Computed values

At the DFT (r2SCAN) level, CaRh2Zn2B (space group P4/mmm) shows a convex hull distance ΔE_hull of 39 meV/atom, an E_coh of 4.22 eV/atom, a total density of states (TDOS) at EF of 0.35 per eV per atom, an unrenormalised electronic heat capacity coefficient of 5.04 mJ/(mol K²) and a volumetric mass density of 6.81 g/cm^3.
At the r2SCAN+U level, monoclinic BaBiCr2O8 (space group C2/m) shows a convex hull distance ΔE_hull of 122 meV/atom, a total density of states (TDOS) at EF of 0.29 per eV per atom, an unrenormalised electronic heat capacity coefficient of 8.2 mJ/(mol K²), a volumetric mass density of 4.51 g/cm^3 and an E_form (SOC) of -1.939 eV/atom.
At the DFT (r2SCAN) level, La2Ag4InAl3 (space group P-4m2) shows a convex hull distance ΔE_hull of 51 meV/atom, an E_coh of 3.63 eV/atom, a total density of states (TDOS) at EF of 0.62 per eV per atom, an unrenormalised electronic heat capacity coefficient of 14.7 mJ/(mol K²) and a volumetric mass density of 6.79 g/cm^3.
According to DFT (r2SCAN), monoclinic LaRuZn2 (space group P21/m) has a convex hull distance ΔE_hull of 46 meV/atom, an E_coh of 3.61 eV/atom, a total density of states (TDOS) at EF of 0.63 per eV per atom, an unrenormalised electronic heat capacity coefficient of 5.92 mJ/(mol K²) and a volumetric mass density of 8.02 g/cm^3.
At the DFT (r2SCAN) level, orthorhombic MoCr2Si (space group Ama2) shows a convex hull distance ΔE_hull of 64 meV/atom, an E_coh of 4.49 eV/atom, a total density of states (TDOS) at EF of 0.52 per eV per atom, an unrenormalised electronic heat capacity coefficient of 4.88 mJ/(mol K²) and a volumetric mass density of 7.44 g/cm^3.
At the DFT (r2SCAN) level, monoclinic Ta2NiP (space group P21/m) shows a convex hull distance ΔE_hull of 0.0 meV/atom, an E_coh of 6.75 eV/atom, a total density of states (TDOS) at EF of 0.43 per eV per atom, an unrenormalised electronic heat capacity coefficient of 4.08 mJ/(mol K²), a volumetric mass density of 13.17 g/cm^3 and an E_form (SOC) of -0.759 eV/atom.
According to DFT (r2SCAN), rhombohedral Ag3Pd3Se8 (space group R-3m) has a convex hull distance ΔE_hull of 75 meV/atom, an E_coh of 3.12 eV/atom, a total density of states (TDOS) at EF of 0.64 per eV per atom, an unrenormalised electronic heat capacity coefficient of 21.0 mJ/(mol K²) and a volumetric mass density of 6.68 g/cm^3.
According to DFT (r2SCAN), trigonal Ba3AmTa2O9 (space group P-3m1) has a convex hull distance ΔE_hull of 8 meV/atom, an E_coh of 6.55 eV/atom, a total density of states (TDOS) at EF of 0.22 per eV per atom, an unrenormalised electronic heat capacity coefficient of 7.7 mJ/(mol K²), a volumetric mass density of 8.37 g/cm^3 and an E_form (SOC) of -3.229 eV/atom.
According to DFT (r2SCAN), Nb2Ni2GeSi (space group Pmc21) has a convex hull distance ΔE_hull of 0.0 meV/atom, an E_coh of 5.76 eV/atom, a total density of states (TDOS) at EF of 0.60 per eV per atom, an unrenormalised electronic heat capacity coefficient of 8.52 mJ/(mol K²) and a volumetric mass density of 8.12 g/cm^3.
According to DFT (r2SCAN), orthorhombic Mg6AlBi (space group Amm2) has a convex hull distance ΔE_hull of 118 meV/atom, an E_coh of 2.01 eV/atom, a total density of states (TDOS) at EF of 0.36 per eV per atom, an unrenormalised electronic heat capacity coefficient of 6.80 mJ/(mol K²), a volumetric mass density of 3.50 g/cm^3 and an E_form (SOC) of 0.022 eV/atom.
At the DFT (r2SCAN) level, triclinic Cu7Zn4Ga (space group P-1) shows a convex hull distance ΔE_hull of 18 meV/atom, an E_coh of 3.09 eV/atom, a total density of states (TDOS) at EF of 0.26 per eV per atom, an unrenormalised electronic heat capacity coefficient of 7.4 mJ/(mol K²) and a volumetric mass density of 8.69 g/cm^3.
According to DFT (r2SCAN), hexagonal Y3FeAl3Si2 (space group P-62m) has a convex hull distance ΔE_hull of 6 meV/atom, an E_coh of 4.78 eV/atom, a total density of states (TDOS) at EF of 0.17 per eV per atom, an unrenormalised electronic heat capacity coefficient of 3.69 mJ/(mol K²) and a volumetric mass density of 4.44 g/cm^3.
At the DFT (r2SCAN) level, rhombohedral Ta3Mo5 (space group R-3m) shows a convex hull distance ΔE_hull of 22 meV/atom, an E_coh of 6.67 eV/atom, a total density of states (TDOS) at EF of 0.51 per eV per atom, an unrenormalised electronic heat capacity coefficient of 9.52 mJ/(mol K²), a volumetric mass density of 12.96 g/cm^3 and an E_form (SOC) of -0.176 eV/atom.
At the r2SCAN+rVV10 level, Sr8RhAg2 (space group C2/m) shows a convex hull distance ΔE_hull of 68 meV/atom, an E_coh of 2.63 eV/atom, a total density of states (TDOS) at EF of 0.53 per eV per atom, an unrenormalised electronic heat capacity coefficient of 13.9 mJ/(mol K²) and a volumetric mass density of 3.56 g/cm^3.
At the DFT (r2SCAN) level, MgPdAs (space group F-43m) shows a convex hull distance ΔE_hull of 44 meV/atom, an E_coh of 3.49 eV/atom, a total density of states (TDOS) at EF of 0.46 per eV per atom, an unrenormalised electronic heat capacity coefficient of 3.21 mJ/(mol K²) and a volumetric mass density of 6.21 g/cm^3.
According to DFT (r2SCAN), hexagonal ScAuSi (space group P-6m2) has a convex hull distance ΔE_hull of 0.0 meV/atom, an E_coh of 4.84 eV/atom, a total density of states (TDOS) at EF of 0.12 per eV per atom, an unrenormalised electronic heat capacity coefficient of 0.81 mJ/(mol K²), a volumetric mass density of 8.46 g/cm^3 and an E_form (SOC) of -0.838 eV/atom.
According to DFT (r2SCAN), Sc3Au2 (space group P4/mbm) has a convex hull distance ΔE_hull of 57 meV/atom, an E_coh of 4.50 eV/atom, a total density of states (TDOS) at EF of 0.90 per eV per atom, an unrenormalised electronic heat capacity coefficient of 10.60 mJ/(mol K²), a volumetric mass density of 8.43 g/cm^3 and an E_form (SOC) of -0.757 eV/atom.
At the DFT (r2SCAN) level, D03 LaMg3 shows a convex hull distance ΔE_hull of 0.0 meV/atom, an E_coh of 2.42 eV/atom, a total density of states (TDOS) at EF of 0.47 per eV per atom, an unrenormalised electronic heat capacity coefficient of 4.44 mJ/(mol K²) and a volumetric mass density of 3.33 g/cm^3. As measured, it has a Sommerfeld coefficient of 3.7 mJ/(mol K²) (specific heat).
At the DFT (r2SCAN) level, orthorhombic MgIr3Al2 (space group Cmmm) shows a convex hull distance ΔE_hull of 0.0 meV/atom, an E_coh of 5.94 eV/atom, a total density of states (TDOS) at EF of 0.17 per eV per atom, an unrenormalised electronic heat capacity coefficient of 2.34 mJ/(mol K²), a volumetric mass density of 13.21 g/cm^3 and an E_form (SOC) of -0.865 eV/atom.
According to DFT (r2SCAN), tetragonal YRh3P (space group I4mm) has a convex hull distance ΔE_hull of 15 meV/atom, an E_coh of 5.75 eV/atom, a total density of states (TDOS) at EF of 0.42 per eV per atom, an unrenormalised electronic heat capacity coefficient of 4.95 mJ/(mol K²) and a volumetric mass density of 8.71 g/cm^3.
At the DFT (r2SCAN) level, monoclinic TiW3P4 (space group Pm) shows a convex hull distance ΔE_hull of 34 meV/atom, an E_coh of 5.88 eV/atom, a total density of states (TDOS) at EF of 0.51 per eV per atom, an unrenormalised electronic heat capacity coefficient of 9.60 mJ/(mol K²), a volumetric mass density of 10.16 g/cm^3 and an E_form (SOC) of -0.600 eV/atom.
At the DFT (r2SCAN) level, cubic MgHfAgAu (space group F-43m) shows a convex hull distance ΔE_hull of 47 meV/atom, an E_coh of 3.94 eV/atom, a total density of states (TDOS) at EF of 0.43 per eV per atom, an unrenormalised electronic heat capacity coefficient of 4.04 mJ/(mol K²), a volumetric mass density of 11.46 g/cm^3 and an E_form (SOC) of -0.370 eV/atom.
At the DFT (r2SCAN) level, monoclinic Sc6SnSe5 (space group C2/m) shows a convex hull distance ΔE_hull of 47 meV/atom, an E_coh of 4.96 eV/atom, a total density of states (TDOS) at EF of 0.52 per eV per atom, an unrenormalised electronic heat capacity coefficient of 14.6 mJ/(mol K²), a volumetric mass density of 5.10 g/cm^3 and an E_form (SOC) of -1.617 eV/atom.
According to DFT (r2SCAN), tetragonal Zr2AuAl2 (space group P4/mbm) has a convex hull distance ΔE_hull of 7 meV/atom, an E_coh of 5.04 eV/atom, a total density of states (TDOS) at EF of 0.27 per eV per atom, an unrenormalised electronic heat capacity coefficient of 3.20 mJ/(mol K²), a volumetric mass density of 7.66 g/cm^3 and an E_form (SOC) of -0.658 eV/atom.